Calculated properties

r2SCAN meta-GGA predicts that tetragonal AgIn₅S₄Se₄ (P4̄2m) has a lowest optical phonon frequency at Γ (imaginary shown as negative) of 34.03 cm-1, a directionally averaged lattice thermal conductivity κ_L at room temperature of 2.162 W/mK, a κ_ph(300 K) perpendicular to the c axis of 2.675 W/mK, a lattice thermal conductivity parallel to c (300 K) of 1.137 W/mK and an isotropic average of the lattice thermal conductivity tensor at room temperature in the absence of isotopic disorder of 2.174 W/mK. HISS gives rhombohedral Cd₂Fe₃Si (R3̄m) a lowest optical phonon frequency at Γ (imaginary shown as negative) of 109.7 cm-1. HSE06 hybrid DFT predicts that cubic HfZr₃Zn₄ (Im3̄m) has a lowest optical phonon frequency at Γ (imaginary shown as negative) of 69.48 cm-1. MACE-MPA-0 (machine-learned potential) gives cubic RuCuAl₂ (Fm3̄m) a lowest optical phonon frequency at Γ (imaginary shown as negative) of 149.1 cm-1. As measured, PbMoO4 (I41/a) has a thermal conductivity of 1.5 W/(m K) (scheelite, single crystal, 298 K) and a thermal conductivity of 1.5 W/(m K) (along c). DFT (PBEsol) gives scheelite-type lead molybdate a lowest optical phonon frequency at Γ (imaginary shown as negative) of 62.73 cm-1, a directionally averaged lattice thermal conductivity κ_L at room temperature of 1.347 W/mK, a κ_ph(300 K) perpendicular to the c axis of 1.412 W/mK, a lattice thermal conductivity parallel to c (300 K) of 1.219 W/mK and an isotropic average of the lattice thermal conductivity tensor at room temperature in the absence of isotopic disorder of 1.351 W/mK. HSE06 hybrid DFT gives cubic ScCdPd₄ (F4̄3m) (lattice parameters set to ScCdNi₄ values) a lowest optical phonon frequency at Γ (imaginary shown as negative) of -85.60 cm-1. DFT (PBEsol) predicts that orthorhombic InB₃Sb₂As₂ (Amm2) (under biaxial strain of -1.5% in the (001) plane) has a lowest optical phonon frequency at Γ (imaginary shown as negative) of 32.25 cm-1. r2SCAN meta-GGA gives rhombohedral MgZrN₂ (R3̄m) (under biaxial strain of -1% in the (0001) plane) a lowest optical phonon frequency at Γ (imaginary shown as negative) of 169.1 cm-1, a directionally averaged lattice thermal conductivity κ_L at room temperature of 19.78 W/mK, a κ_ph(300 K) perpendicular to the c axis of 22.91 W/mK, a lattice thermal conductivity parallel to c (300 K) of 13.52 W/mK and an isotropic average of the lattice thermal conductivity tensor at room temperature in the absence of isotopic disorder of 20.61 W/mK. DFT (PBEsol) predicts that cubic Cs₂FeCdC₆N₆ (Fm3̄m) (P = 8 GPa) has a lowest optical phonon frequency at Γ (imaginary shown as negative) of -139.8 cm-1. r2SCAN meta-GGA gives monoclinic GeHfO₃ (P2₁/m) a lowest optical phonon frequency at Γ (imaginary shown as negative) of 57.51 cm-1. r2SCAN meta-GGA gives Au2CuSn (R3m) (-0.5% biaxial strain in the (10-10) plane) a lowest optical phonon frequency at Γ (imaginary shown as negative) of 72.71 cm-1. r2SCAN meta-GGA predicts that trigonal Ga₄B₂As₃Sb₃ (P3m1) has a lowest optical phonon frequency at Γ (imaginary shown as negative) of 35.06 cm-1. DFT (PBEsol) gives Ti2IrB2 (P4/mbm) a lowest optical phonon frequency at Γ (imaginary shown as negative) of 131.6 cm-1. PET-OMAD-S (machine-learned potential) gives cubic IrRhCuGa (F4̄3m) a lowest optical phonon frequency at Γ (imaginary shown as negative) of 149.9 cm-1. DFT (PBEsol) gives Ga5AlN2P4 (P3m1) (+1.6% biaxial strain in the (11-20) plane, other dimensions held) a lowest optical phonon frequency at Γ (imaginary shown as negative) of 50.21 cm-1. DFT (PBEsol) gives tetragonal Cs₂Cd₂AsBi (P4mm) a lowest optical phonon frequency at Γ (imaginary shown as negative) of 30.74 cm-1. AM05 predicts that KLi2Sb (Fm-3m) has a lowest optical phonon frequency at Γ (imaginary shown as negative) of 121.0 cm-1. PET-OMat-S (machine-learned potential) predicts that trigonal NiAu₂CuIn₂ (P3m1) has a lowest optical phonon frequency at Γ (imaginary shown as negative) of 48.93 cm-1. PET-OMat-S (machine-learned potential) gives rhombohedral ScGa₂Al₂N₅ (R3m) (under biaxial strain of -0.5% in the (0001) plane) a lowest optical phonon frequency at Γ (imaginary shown as negative) of 71.04 cm-1. DFT (PBEsol) gives rhombohedral MgIn₂TiO₆ (R3) a lowest optical phonon frequency at Γ (imaginary shown as negative) of 130.3 cm-1, a relative permittivity ε_r (electronic contribution, averaged over directions) of 5.067, a mean long-wavelength refractive index of 2.251 and a birefringence Δn (n_e − n_o) of -0.100. DFT (PBEsol) gives tetragonal Al₈Si (I4/mmm) a lowest optical phonon frequency at Γ (imaginary shown as negative) of 123.9 cm-1. MACE-MPA-0 (machine-learned potential) predicts that trigonal HfNb₂Au₉ (P3̄m1) has a lowest optical phonon frequency at Γ (imaginary shown as negative) of -42.41 cm-1. r2SCAN meta-GGA gives orthorhombic AgSn₅ (Cmmm) a lowest optical phonon frequency at Γ (imaginary shown as negative) of -27.06 cm-1. DFT (PBEsol) predicts that rhombohedral Mg₃Cu₃Ge (R3̄m) has a lowest optical phonon frequency at Γ (imaginary shown as negative) of -48.29 cm-1.